DFT results

CaCu₂S₂ (P3̄m1, #164) was studied in AFQMC on cohesion (against r2SCAN), where its correction by AFQMC to the cohesive energy equals -0.18 eV per atom.

ordered AgGaSe₀.₅S₁.₅ (C2, #5) was studied in r²SCAN, where its rms displacement at 298 K (Ag, a) equals 0.175 Å, its rms displacement at 298 K (Ag, b) equals 0.180 Å, its rms displacement at 298 K (Ag, c) equals 0.158 Å, its rms displacement at 298 K (Ga, a) equals 0.107 Å, its rms displacement at 298 K (Ga, b) equals 0.108 Å and its rms displacement at 298 K (Ga, c) equals 0.108 Å.